First-principles data

V2AgZn4Ga (space group P4/mmm) by r²SCAN+rVV10 -> V/N 14.4 Å³/atom
Zr5N2 (space group C2/c), (331) surface plane by PBEsol -> E_surf 2.18 J m-2
AgAsTeO6 (space group P-31c), arsenic monovacancy, in equilibrium with the phases into which the crystal would decompose by r²SCAN with HSE06 band edges -> formation energy in the -3 charge state with the Fermi level at the valence band maximum 11.62 eV
C14H14ClN (space group P-1) by r²SCAN+rVV10 -> V/N 9.0 Å³/atom
Y2Mo4O15 (space group P21/c) by r2SCAN -> E_above_hull 0.0 meV atom⁻¹, cohesive energy 6.10 eV atom⁻¹, crystallographic density D_x 3.98 g/cm^3
Cr2MnRu (space group P4mm) by r2SCAN -> avg. Bader vol. (Cr) 12.2 Å³, avg. Bader vol. (Mn) 11.8 Å³, avg. Bader vol. (Ru) 17.6 Å³
Hf2CoCu (space group P21/m) by r2SCAN -> Hf–Co nearest-neighbor distance 2.61 Å, Co–Cu nearest-neighbor distance 2.62 Å
ZrNbGaC (space group P-6m2) by PET-MAD-S 1.6 (machine-learned potential) -> bulk modulus B_0 149 GPa
Sc5Sb4S (space group I4/mmm) by r2SCAN -> single-crystal elastic constant C11 125 GPa, single-crystal elastic constant C12 64.9 GPa, single-crystal elastic constant C13 27.2 GPa, single-crystal elastic constant C33 170 GPa, single-crystal elastic constant C44 32.6 GPa, single-crystal elastic constant C66 71.2 GPa
NaLiNb2O4 (space group P-3m1) by r2SCAN -> electron effective mass in the ab plane 2.3 m_0, electron mass parallel to the c-axis 2.4 m_0
FeUBr6 (space group C2/m) by r²SCAN+U+rVV10 -> E_above_hull 51 meV atom⁻¹, crystallographic density D_x 5.23 g/cm^3, ΔE_f with SOC -1.269 eV atom⁻¹
Ag2Ga2Se3S (space group C2) by r2SCAN -> electronic band gap at the r2SCAN level without SOC 1.07 eV
SnTe0.25Se0.75 (space group Pnma), statistically disordered mixed crystal by HSE06 -> band gap from the valence band maximum to the conduction band edge near k = (0, 0.3, 0.24) 1.22 eV, band gap from the valence band maximum to the conduction band edge near k = (0, 0.43, 0.1) 1.32 eV
CsEuMgSe3 (space group Cmcm) by r²SCAN+rVV10 -> heat of formation -1.67 eV atom⁻¹
Y2ScGa6 (space group P6/mmm) by r2SCAN -> σ_abs/V for a small spherical nanoparticle in water at λ = 400–700 nm 13 μm²/μm³, σ_abs/V for a small spherical nanoparticle in water at λ = 700–1350 nm 6.5 μm²/μm³
Sc2Fe2Al (space group Immm) by MACE-MPA-0 (machine-learned potential) -> frequency of the lowest Γ-point optical mode (negative values denote imaginary frequencies) 145.4 cm-1
AgFe(CO3)2 (space group R-3) by r²SCAN+U -> Ag-projected mean phonon frequency 85 cm-1, Fe-projected mean phonon frequency 236 cm-1, C-projected mean phonon frequency 992 cm-1, O-projected mean phonon frequency 517 cm-1
Ca2Co2RhIr2B4 (space group Fmmm) by r2SCAN -> Ca 3d partial density of states at the Fermi level per eV per Ca atom 0.19, Co 3d partial density of states at the Fermi level per eV per Co atom 0.58, Rh 4d partial density of states at the Fermi level per eV per Rh atom 0.32, Ir 5d partial density of states at the Fermi level per eV per Ir atom 0.47, B 2p partial density of states at the Fermi level per eV per B atom 0.33
Zn(HSeO3)2·2H2O (space group P21/c), p-type conduction by r²SCAN with spin–orbit coupling (remark: The holes are so heavy that they may hop rather than move in bands, which the calculation assumes) -> Seebeck coefficient at 300 K and a carrier concentration of 1e+18 cm⁻³ 798 μV K⁻¹, Seebeck coefficient at 300 K and a carrier concentration of 1e+19 cm⁻³ 599 μV K⁻¹, Seebeck coefficient at 300 K and a carrier concentration of 1e+20 cm⁻³ 401 μV K⁻¹, Seebeck coefficient at 300 K and a carrier concentration of 1e+21 cm⁻³ 201 μV K⁻¹
CrSiF6 (space group P-1) by r²SCAN with spin–orbit coupling -> MCA constant 0.77 MJ/m³, magnetic anisotropy energy (MAE) 0.45 meV per magnetic atom, anisotropy field 3.9 T, κ (magnetic hardness) 1.98, theoretical (BH)_max 49 kJ/m³, spin magnetization 0.50 T
Mn5V4O12 (space group C2/c) by r²SCAN+U -> net magnetization 0.14 μB per atom
YGaO2Se (space group P4mm) by PBEsol -> frequency of the lowest Γ-point optical mode (negative values denote imaginary frequencies) 116.8 cm-1
LiPbBiF8 (space group I-4) by HSE06 -> calculated minimum direct band gap 4.07 eV, calculated band gap with SOC 4.03 eV, calculated SOC-corrected minimum direct gap 4.03 eV
Rh5Ir (space group P4/mmm) by r2SCAN -> lightness (L*) 92, a* value -1, b* value 3, C* (CIELAB color) 3